r2SCAN+rVV10 gives ordered In₀.₅Ga₀.₅As in I-42d a mean linear thermal expansion at 300 K of 5.8 ppm/K, a mean linear thermal expansion from 300 to 1000 K of 6.3 ppm/K, a fully quasi harmonic thermal expansion at 300 K of 6.0 ppm/K, a mean Gruneisen parameter at 300 K of 0.75, a thermal pressure at 300 K of 1.2 MPa/K and a zero point swelling of 0.33 % of volume.
r²SCAN gives MgPt₅As in P4/mmm a mean linear thermal expansion at 300 K of 9.8 ppm/K, a mean linear thermal expansion from 300 to 1000 K of 10.2 ppm/K, a fully quasi harmonic thermal expansion at 300 K of 10.5 ppm/K, a mean Gruneisen parameter at 300 K of 2.33, a thermal pressure at 300 K of 5.8 MPa/K and a zero point swelling of 0.32 % of volume.
r²SCAN gives ZnIn₂SnO₆ in R3 a mean linear thermal expansion at 300 K of 7.5 ppm/K, a mean linear thermal expansion from 300 to 1000 K of 8.8 ppm/K, a fully quasi harmonic thermal expansion at 300 K of 7.8 ppm/K, a mean Gruneisen parameter at 300 K of 1.31, a thermal pressure at 300 K of 3.6 MPa/K and a zero point swelling of 0.67 % of volume.
r²SCAN gives BaTe₂O₆ in Cmcm a mean linear thermal expansion at 300 K of 13.5 ppm/K, a fully quasi harmonic thermal expansion at 300 K of 15.0 ppm/K, a mean Gruneisen parameter at 300 K of 1.40, a thermal pressure at 300 K of 3.0 MPa/K, a zero point swelling of 0.72 % of volume and a volume at 300 K of 14.97 Å³/atom.
r2SCAN+rVV10 predicts that zinc-blende indium antimonide has a mean linear thermal expansion at 300 K of 5.0 ppm/K, a mean linear thermal expansion from 300 to 1000 K of 5.3 ppm/K, a fully quasi harmonic thermal expansion at 300 K of 5.2 ppm/K, a mean Gruneisen parameter at 300 K of 0.59, a thermal pressure at 300 K of 0.68 MPa/K and a zero point swelling of 0.25 % of volume. Experiment gives InSb (F-43m) a linear thermal expansion coefficient of 5 10⁻⁶/K (zincblende, 293 K) and a Grüneisen parameter of 0.5 (298 K).
r²SCAN gives Zr₂Al₄C₅ in R-3m a mean linear thermal expansion at 300 K of 6.0 ppm/K, a mean linear thermal expansion from 300 to 1000 K of 7.5 ppm/K, a fully quasi harmonic thermal expansion at 300 K of 6.1 ppm/K, a mean Gruneisen parameter at 300 K of 1.40, a thermal pressure at 300 K of 3.4 MPa/K and a zero point swelling of 0.75 % of volume.
r²SCAN gives germanium disulfide in I-42d a mean linear thermal expansion at 300 K of 11.5 ppm/K, a mean linear thermal expansion from 300 to 1000 K of 12.2 ppm/K, a fully quasi harmonic thermal expansion at 300 K of 11.9 ppm/K, a mean Gruneisen parameter at 300 K of 0.50, a thermal pressure at 300 K of 0.75 MPa/K and a zero point swelling of 0.51 % of volume. As measured, GeS2 (amorphous) has a linear thermal expansion coefficient of 14 10⁻⁶/K (293 K).
r²SCAN predicts that awaruite (FeNi₃) has a mean linear thermal expansion at 300 K of 10.3 ppm/K, a mean linear thermal expansion from 300 to 1000 K of 11.0 ppm/K, a fully quasi harmonic thermal expansion at 300 K of 10.9 ppm/K, a mean Gruneisen parameter at 300 K of 1.81, a thermal pressure at 300 K of 6.4 MPa/K and a zero point swelling of 0.52 % of volume.
r²SCAN gives Nb5B6 in Cmmm a mean linear thermal expansion at 300 K of 5.2 ppm/K, a mean linear thermal expansion from 300 to 1000 K of 6.6 ppm/K, a fully quasi harmonic thermal expansion at 300 K of 5.4 ppm/K, a mean Gruneisen parameter at 300 K of 1.56, a thermal pressure at 300 K of 4.3 MPa/K and a zero point swelling of 0.63 % of volume.